Crystal & Space group & Theory & Result \\
\hline
LiTl₂CuSe₂ & Ibam & r2SCAN+rVV10 & hole density of states mass 1.7 m_e; effective density of valence states at 300 K 5.3e+19 per cm³; distance to the next valence band 0.15 eV \\
α-HfNI & - & r2SCAN+rVV10 & hole density of states mass 0.66 m_e; effective density of valence states at 300 K 1.4e+19 per cm³; distance to the next valence band 0.19 eV \\
TiGeSe₄ & Cmc2₁ & r2SCAN+rVV10 & hole density of states mass 0.68 m_e; effective density of valence states at 300 K 1.4e+19 per cm³; distance to the next valence band 0.54 eV \\
ZnVCl4 & P2/m & r2SCAN+U+rVV10 & hole density of states mass 17 m_e; effective density of valence states at 300 K 1.8e+21 per cm³; distance to the next valence band of its spin 0.01 eV \\
CuMnP₂S₆ & C2 & r2SCAN+rVV10 & hole density of states mass 5.0 m_e; effective density of valence states at 300 K 2.8e+20 per cm³; distance to the next valence band of its spin 0.05 eV \\
Ba₃Zr₂S₇ & Cmmm & r2SCAN+rVV10 & hole density of states mass 5.1 m_e; effective density of valence states at 300 K 2.9e+20 per cm³; distance to the next valence band 0.14 eV \\
Li₃PoO₃(OH) & P2₁/m & r2SCAN+rVV10 & hole density of states mass 3.0 m_e; effective density of valence states at 300 K 1.3e+20 per cm³; distance to the next valence band 0.54 eV \\
Bi2TeSeI2 & Pm & r2SCAN+rVV10 & hole density of states mass 2.9 m_e; effective density of valence states at 300 K 1.2e+20 per cm³; distance to the next valence band 0.26 eV \\
HfTeSe₄ & P2/m & r2SCAN+rVV10 & hole density of states mass 0.57 m_e; effective density of valence states at 300 K 1.1e+19 per cm³; distance to the next valence band 0.46 eV \\
VOI & Pmmn & r2SCAN+U+rVV10 & hole density of states mass 3.1 m_e; effective density of valence states at 300 K 1.4e+20 per cm³; distance to the next valence band of its spin 0.00 eV \\
AgRuF7 & P21/c & r2SCAN+rVV10 & hole density of states mass 5.8 m_e; effective density of valence states at 300 K 3.5e+20 per cm³; distance to the next valence band of its spin 0.00 eV \\
Pr(HPO3)(H2PO2)·2H2O & P212121 & r2SCAN+rVV10 & hole density of states mass 5.8 m_e; effective density of valence states at 300 K 3.5e+20 per cm³; distance to the next valence band 0.00 eV \\
C₂₀H₂₀CdN₂O₈ & P-1 & r2SCAN+rVV10 & hole density of states mass 11 m_e; effective density of valence states at 300 K 9.4e+20 per cm³; distance to the next valence band 0.90 eV \\
Sr(SeH)Br & C2/m & r2SCAN+rVV10 & hole density of states mass 7.8 m_e; effective density of valence states at 300 K 5.5e+20 per cm³; distance to the next valence band 0.37 eV \\